Simulation summary

Q: What does r2SCAN give for LaCdSbS (space group R3̄m)?
A: The unit cell volume (hexagonal axes, Z = 6) is 694.6 Å³ and the volume per atom is 28.94 Å³.

Q: What does r2SCAN give for HfNbCuSi₂ (space group C2/m)?
A: The conventional cell volume is 301.8 Å³, the number of atoms in the cell is 20 and the volume per atom is 15.09 Å³.

Task: estimate the PET-OMat-S (machine-learned potential) result for CoNi₃Al₄ (space group Im3̄m).
Answer: cell volume V (Z = 2) 191.1 Å³ and volume per atom 11.94 Å³

Q: What does PET-MAD-S 1.6 (machine-learned potential) give for Al₃GaP₄ (space group P4̄3m)?
A: The volume of the conventional unit cell is 163.6 Å³ and the number of formula units Z is 1.

Q: What does PET-OMat-S (machine-learned potential) give for CMo₂ (space group P3̄m1)?
A: The unit cell volume is 37.75 Å³ and the number of formula units Z is 1.

Q: What does r2SCAN give for La₄Co₂Zn₃ (space group P2/m)?
A: The unit cell volume is 212.0 Å³ and the number of atoms in the cell is 9.

Q: What does PBEsol give for W₃P (space group I4̄2m)?
A: The unit cell volume (32 atoms) is 460.7 Å³.

Q: What does PBEsol give for Sc₃GaO (space group P6₃/mmc)?
A: The cell volume V (10 atoms) is 161.5 Å³ and the volume per atom is 16.15 Å³.

Task: estimate the r²SCAN+rVV10 result for SbAsP₂ (space group R3m).
Answer: volume of the unit cell (hexagonal axes, 12 atoms) 269.4 Å³

Q: What does r²SCAN+D3(BJ) give for NbMo₂S₃Se₃ (space group P3m1)?
A: The unit cell volume is 175.6 Å³ and the number of atoms in the cell is 9.

Task: estimate the PET-MAD-S 1.6+D3(BJ) (machine-learned potential) result for C38H22 (space group P21/c).
Answer: unit-cell volume 1250 Å³ and number of atoms in the cell 120

Task: estimate the r2SCAN result for Ti6MoSb2 (space group P-62m).
Answer: conventional cell volume 163.4 Å³, number of formula units Z 1 and volume per atom 18.16 Å³